DFT results

ZrO2 (111) [Fm-3m]/AgScO2 (0001) [R-3m] by r2SCAN+rVV10 → work per unit area to separate the interface into two free surfaces 0.96 J m⁻², d_min (film–substrate) 2.03 angstrom, interfacial dipole shift 0.00 eV
amorphous Ta38Si30Zr22Y10 oxide by r2SCAN+rVV10 (remark: a learned potential made the glass; this method failed its lab check; its conductivities tend to be low) → Allen-Feldman thermal conductivity at 100 K 0.360 W/(m·K), Allen-Feldman thermal conductivity at 150 K 0.486 W/(m·K), Allen-Feldman thermal conductivity at 200 K 0.575 W/(m·K), Allen-Feldman thermal conductivity at 250 K 0.640 W/(m·K), Allen-Feldman thermal conductivity at 400 K 0.754 W/(m·K), Allen-Feldman thermal conductivity at 500 K 0.794 W/(m·K)
hexagonal La3ZnGaSe7 [No. 173], Ga-on-Zn antisite by HSE06 → trap level E_t − E_v (+/0) 1.18 eV, trap depth E_c − E_t (+/0) 1.28 eV, trap level E_t − E_v (0/-) 1.39 eV, trap depth E_c − E_t (0/-) 1.06 eV
Zr6PdIn2 [P-62m] by r²SCAN → occupation n_4d per Zr atom 3.0, Zr 4d-band center vs. E_F (occupied states) -1.36 eV, occupation n_4d per Pd atom 9.1, Pd 4d-band center vs. E_F (occupied states) -4.23 eV, occupation n_5s per In atom 1.2, In 5s-band center vs. E_F (occupied states) -5.82 eV